Ca₄Pd₂Au₅ (space group #10) by r2SCAN -> width of the photon-energy range with hyperbolic dispersion 0.00 eV, mean imaginary part of the interband dielectric function from 800 to 2500 nm 25
Sc₄RhIr₂ (space group #166) by r2SCAN -> width of the photon-energy range with hyperbolic dispersion 0.00 eV, mean imaginary part of the interband dielectric function from 800 to 2500 nm 30
BaPdIn4 (space group Cmcm) by r2SCAN -> width of the photon-energy range with hyperbolic dispersion 0.00 eV, mean imaginary part of the interband dielectric function from 800 to 2500 nm 51
SrCu₄Si₂ (space group #65) by r2SCAN -> width of the photon-energy range with hyperbolic dispersion 0.00 eV, mean imaginary part of the interband dielectric function from 800 to 2500 nm 15
ScMgCu₄In₂ (space group #123) by r2SCAN -> width of the photon-energy range with hyperbolic dispersion 0.00 eV, mean imaginary part of the interband dielectric function from 800 to 2500 nm 38
Y₅S₄ (space group #166) by r2SCAN -> width of the photon-energy range with hyperbolic dispersion 0.00 eV, mean imaginary part of the interband dielectric function from 800 to 2500 nm 35
LaYInGa (space group #99) by r2SCAN -> width of the photon-energy range with hyperbolic dispersion 0.00 eV, mean imaginary part of the interband dielectric function from 800 to 2500 nm 36
YPt₂Sn (space group #11) by r2SCAN -> width of the photon-energy range with hyperbolic dispersion 0.00 eV, mean imaginary part of the interband dielectric function from 800 to 2500 nm 38